Simulation summary

RhAgS2 (R3m, no. 160) by DFT (r2SCAN) → unit cell volume (hexagonal axes) 217.6 Å³, number of formula units Z 3